Q: What does r²SCAN+rVV10 give for a ZnS(110) [F-43m]/CuGaSe2(110) [I-42d] stack (remark: this method missed its lab check)?
A: The conduction offset (film less substrate) is 0.74 eV.

Q: What does r²SCAN+rVV10 with dielectric-dependent hybrid r²SCAN band edges give for F-43m GaAs(100) on F-43m BeTe(100), fit 2 (remark: this method missed its lab check)?
A: The conduction offset (film less substrate) is -1.32 eV.